Calculated properties

* KCdVCl6 (space group Cc): r²SCAN+U+rVV10 asymptotic Curie temperature -3.1 K